## Pt4Cu3Sb (I4/mmm, tetragonal)
r2SCAN meta-GGA results
electronic DOS at the Fermi energy: 0.31 per eV per atom

## CrB-type PrNi
r2SCAN meta-GGA results
electronic DOS at the Fermi energy: 0.77 per eV per atom

## V4ZnC2As (P-6m2)
r2SCAN meta-GGA results
electronic DOS at the Fermi energy: 0.50 per eV per atom

## Ti3VIn2N2 (P3m1, trigonal)
r2SCAN meta-GGA results
electronic DOS at the Fermi energy: 0.46 per eV per atom

## Ag8Au2Sn (C2/m, monoclinic)
r2SCAN meta-GGA results
electronic DOS at the Fermi energy: 0.27 per eV per atom

## Nb2V3W6 (C2/m)
r2SCAN meta-GGA results
electronic DOS at the Fermi energy: 0.59 per eV per atom

## Pt3InGa2 (P21/m, monoclinic)
r2SCAN meta-GGA results
electronic DOS at the Fermi energy: 0.24 per eV per atom

## rock salt ErSb
r2SCAN+rVV10 results
electronic DOS at the Fermi energy: 0.11 per eV per atom

## Ce3Ru2Au2Si4 (Immm, orthorhombic)
r2SCAN meta-GGA results
electronic DOS at the Fermi energy: 0.57 per eV per atom

## Mg2FeRh5B2 (P4/mbm)
r2SCAN meta-GGA results
electronic DOS at the Fermi energy: 0.25 per eV per atom

## AgTi4S8 (C2/m, monoclinic)
r2SCAN meta-GGA results
electronic DOS at the Fermi energy: 0.43 per eV per atom

## Sc6Cu5Zn (Cmmm, orthorhombic)
r2SCAN meta-GGA results
electronic DOS at the Fermi energy: 0.61 per eV per atom

## Ba2CaPt2 (Immm, orthorhombic)
r2SCAN meta-GGA results
electronic DOS at the Fermi energy: 0.49 per eV per atom

## Sc6AgIn5 (P2/m, monoclinic)
r2SCAN meta-GGA results
electronic DOS at the Fermi energy: 0.63 per eV per atom

## Ca3AgAu (Pm)
r2SCAN meta-GGA results
electronic DOS at the Fermi energy: 0.57 per eV per atom

## Hf6CuSn2 (P-62m, hexagonal)
r2SCAN meta-GGA results
electronic DOS at the Fermi energy: 0.70 per eV per atom

## CoZnSb (Pnma, orthorhombic)
r2SCAN meta-GGA results
electronic DOS at the Fermi energy: 0.60 per eV per atom

## Ca3Pd4Zn4 (Immm, orthorhombic)
r2SCAN meta-GGA results
electronic DOS at the Fermi energy: 0.38 per eV per atom

## Ni2Pt6Ge (C2/m, monoclinic)
r2SCAN meta-GGA results
electronic DOS at the Fermi energy: 0.73 per eV per atom

## Pd2RuSe2 (Ibam, orthorhombic)
r2SCAN meta-GGA results
electronic DOS at the Fermi energy: 0.35 per eV per atom

## Ca3MgO (Pm-3m)
r2SCAN meta-GGA results
electronic DOS at the Fermi energy: 0.52 per eV per atom

## FeIrZn (Imm2, orthorhombic)
r2SCAN meta-GGA results
electronic DOS at the Fermi energy: 0.61 per eV per atom

## SnSbF6 (Fm-3m)
r2SCAN meta-GGA results
electronic DOS at the Fermi energy: 0.23 per eV per atom

## Mg3TiRh4 (R-3m, rhombohedral)
r2SCAN meta-GGA results
electronic DOS at the Fermi energy: 0.41 per eV per atom